Calculated properties

We ran DFT (r2SCAN) on SrNb6Sn6 (space group P6/mmm, no. 191) and found that its absorption cross section per particle volume (C_abs/V) for a small sphere immersed in water, 400 to 700 nm is 14 μm²/μm³ and its absorption cross section per particle volume (C_abs/V) for a small sphere immersed in water, 700 to 1350 nm is 5.4 μm²/μm³.

We ran DFT (r2SCAN) on Pt3Ga2Ge (space group P2_1/m, no. 11) and found that its absorption cross section per particle volume (C_abs/V) for a small sphere immersed in water, 400 to 700 nm is 14 μm²/μm³ and its absorption cross section per particle volume (C_abs/V) for a small sphere immersed in water, 700 to 1350 nm is 4.7 μm²/μm³.

We ran DFT (r2SCAN) on zirconium silicon selenide (space group P4/nmm, no. 129) and found that its absorption cross section per particle volume (C_abs/V) for a small sphere immersed in water, 400 to 700 nm is 11 μm²/μm³ and its absorption cross section per particle volume (C_abs/V) for a small sphere immersed in water, 700 to 1350 nm is 7.3 μm²/μm³.

We ran DFT (r2SCAN) on Ag9ZnAl2 (space group P4/mmm) and found that its absorption cross section per particle volume (C_abs/V) for a small sphere immersed in water, 400 to 700 nm is 25 μm²/μm³ and its absorption cross section per particle volume (C_abs/V) for a small sphere immersed in water, 700 to 1350 nm is 1.5 μm²/μm³.

When Hf2Pd5Pt5 (space group C2/m, no. 12) is calculated with DFT (r2SCAN), the absorption cross section per particle volume (C_abs/V) for a small sphere immersed in water, 400 to 700 nm is 12 μm²/μm³ and the absorption cross section per particle volume (C_abs/V) for a small sphere immersed in water, 700 to 1350 nm is 4.1 μm²/μm³.

We ran DFT (r2SCAN) on LaPd10Cu2 (space group Fmmm, no. 69) and found that its absorption cross section per particle volume (C_abs/V) for a small sphere immersed in water, 400 to 700 nm is 15 μm²/μm³ and its absorption cross section per particle volume (C_abs/V) for a small sphere immersed in water, 700 to 1350 nm is 5.1 μm²/μm³.

When PdCu2AgAu (space group C2/m) is calculated with DFT (r2SCAN), the absorption cross section per particle volume (C_abs/V) for a small sphere immersed in water, 400 to 700 nm is 24 μm²/μm³ and the absorption cross section per particle volume (C_abs/V) for a small sphere immersed in water, 700 to 1350 nm is 4.7 μm²/μm³.

When MgRuSn (space group Fdd2, no. 43) is calculated with DFT (r2SCAN), the absorption cross section per particle volume (C_abs/V) for a small sphere immersed in water, 400 to 700 nm is 11 μm²/μm³ and the absorption cross section per particle volume (C_abs/V) for a small sphere immersed in water, 700 to 1350 nm is 3.0 μm²/μm³.